Simulation summary

With AM05, we obtain for Li6CSe in R-3m a unit cell volume (hexagonal axes, Z = 3) of 292.2 Å³ and a volume per atom of 12.17 Å³.

Calculations on SnPb5O8 in P42212 with DFT (r2SCAN) yield a unit cell volume of 508.8 Å³, a number of formula units Z of 2 and a volume per atom of 18.17 Å³.

With DFT (r2SCAN), we obtain for stannite-type Cu2ZnSnSe4 a unit cell volume (16 atoms) of 369.6 Å³.

With DFT (PBEsol), we obtain for NbRh3Ga2 in P4/mmm a unit cell volume of 84.17 Å³ and a number of atoms in the cell of 6.

Calculations on AuCd2InSe4 in Cm with SOGGA yield a unit cell volume of 435.2 Å³ and a number of formula units Z of 2.

Calculations on SrWBS5 in P-1 with DFT (r2SCAN) yield a unit cell volume of 1446 Å³, a number of atoms in the cell of 64 and a volume per atom of 22.60 Å³.

With DFT (r2SCAN), we obtain for BaInPdCd in R3m a unit cell volume (hexagonal axes) of 345.2 Å³ and a number of atoms in the cell of 12.

Calculations on SbSe2 in R-3m with r2SCAN+D4 yield a unit cell volume (hexagonal axes, Z = 3) of 236.8 Å³ and a volume per atom of 26.31 Å³.

Calculations on InN in P-6m2 with DFT (PBEsol) yield a unit cell volume of 26.08 Å³ and a number of atoms in the cell of 2.

With LAK, we obtain for Ba3CaBe2N4 in Amm2 a unit cell volume of 393.3 Å³ and a number of atoms in the cell of 20.

With DFT (r2SCAN), we obtain for B4 MgS a unit cell volume (Z = 2) of 90.32 Å³.

With r2SCAN+U+rVV10, we obtain for MoBr2Cl3 in P-1 a unit cell volume of 320.2 Å³ and a number of formula units Z of 2.

With DFT (r2SCAN), we obtain for Y2ScTe2 in P4/mbm a unit cell volume (Z = 2) of 265.8 Å³ and a volume per atom of 26.58 Å³.

With DFT (r2SCAN), we obtain for CdTe a unit cell volume (8 atoms) of 282.0 Å³.

Calculations on Cs2AuAs in Cmcm with DFT (PBEsol) yield a unit cell volume (16 atoms) of 560.5 Å³.

Calculations on Hf6CoBi2 in P-62m with DFT (r2SCAN) yield a unit cell volume of 191.1 Å³ and a number of atoms in the cell of 9.